Task: estimate the MACE-MPA-0 (machine-learned potential) result for CsMg3CdBi3 intermetallic (Pmm2).
Answer: bulk modulus B 20 GPa

Q: What does DFT-r2SCAN give for LuNi4P2 (lutetium nickel phosphide) (P42/mnm)?
A: The L* value is 75, the redness (a*) is 3, the color parameter b* is 8 and the CIE 1976 a,b chroma is 8.

Q: What does DFT-r2SCAN give for TmCoGe (Pnma)?
A: The shear modulus G is 71.9 GPa, the Young modulus is 175 GPa, the Poisson's ratio is 0.22, the density is 9.79 g/cm³, the hydrostatic bulk modulus is 103 GPa and the universal anisotropic index is 0.30.

Q: What does r2SCAN with HSE06 band edges give for a Ta_Ti center in rhombohedral TiBaO3 (remark: further charges may be stable)?
A: The (+1/0) level relative to the valence band maximum is 3.53 eV and the (+1/0) level's depth below the conduction band minimum is 0.43 eV.

Q: What does DFT-r2SCAN give for Y2ZnSn intermetallic (P21/m)?
A: The Drude plasma energy ħΩ_p is 2.78 eV, the v_F,rms is 3.39 ×10⁵ m/s, the product of electrical resistivity ρ and carrier mean free path λ is 22.9 ×10⁻¹⁶ Ω m², the ω_p,min is 2.34 eV, the plasma frequency along the direction where it is highest is 2.99 eV and the best-axis ρλ is 20.1 ×10⁻¹⁶ Ω m².

Task: estimate the DFT-r2SCAN result for HfTaV4 (F-43m).
Answer: real part of the relative permittivity at 633 nm 7.5 and ε_2 at 633 nm 38

Task: estimate the DFT-r2SCAN result for Mn4FeAl5 intermetallic (P4/m).
Answer: shear modulus G 79 GPa and Young modulus 189 GPa

Task: estimate the r2SCAN+rVV10 result for TiW17Se36 (titanium tungsten selenide) (P-6m2).
Answer: formation energy -0.63 eV/atom